[r2SCAN+U+rVV10] monoclinic Fe₂CaCl₈ [C2/c, #15]: formation energy from the elements = -1.46 eV atom⁻¹
[r2SCAN] Ni8AlGe2 [C2/m]: plasma energy = 4.09 eV, root mean square (RMS) electron velocity on the Fermi surface = 3.15 ×10⁵ m/s, ρλ = 10.2 ×10⁻¹⁶ Ω m², smallest principal plasma frequency = 3.82 eV, largest intraband plasma frequency = 4.33 eV, product of bulk resistivity and mean free path (ρ_0λ) along the optimal axis = 9.20 ×10⁻¹⁶ Ω m²
[r2SCAN+rVV10] monoclinic Ta₂Ba₃Se₉ [P2₁/c, #14]: Ba 5p electron count per atom (filled states) = 6.0, centroid of the occupied Ba 5p PDOS (E_VBM = 0) = -12.76 eV, Ta 5d electron count per atom (filled states) = 3.7, Se 4p electron count per atom (filled states) = 4.7, centroid of the occupied Se 4p PDOS (E_VBM = 0) = -2.15 eV
[r2SCAN] orthorhombic Ru₃W [Pmmn, #59]: computed band gap with SOC = 0.00 eV